DFT results

When tetragonal Na2ZnSnSe4 (sodium zinc tin selenide) (I-42m) is calculated with a learned potential, harmonic, on a structure that the potential relaxed and DFT didn't, the ratio of the lowest phonon gap's upper edge to its lower (1 if there is no gap) by a learned potential is 1.04, the zero-point energy by a learned potential is 24.2 meV per atom and the vibrational entropy at 298 K by a learned potential is 323.2 J/(mol K). We ran PET-MAD, harmonic, on a structure that the potential relaxed and DFT didn't on rhombohedral intermetallic CaAlSn5 (R-3m) and found that its ratio of the lowest phonon gap's upper edge to its lower (1 if there is no gap) by a learned potential is 1.08, its zero-point energy by a learned potential is 25.1 meV per atom and its vibrational entropy at 298 K by a learned potential is 284.2 J/(mol K). When tetragonal GeIr2O7 (P42/mnm) is calculated with PET-OMat, harmonic, on a structure that the potential relaxed and DFT didn't, the ratio of the lowest phonon gap's upper edge to its lower (1 if there is no gap) by a learned potential is 1.16, the zero-point energy by a learned potential is 74.0 meV per atom and the vibrational entropy at 298 K by a learned potential is 169 J/(mol K). We ran a learned potential, harmonic, on a structure that the potential relaxed and DFT didn't on hexagonal intermetallic Zr2Al (P63/m) and found that its ratio of the lowest phonon gap's upper edge to its lower (1 if there is no gap) by a learned potential is 1.25, its zero-point energy by a learned potential is 34.1 meV per atom and its vibrational entropy at 298 K by a learned potential is 94.2 J/(mol K).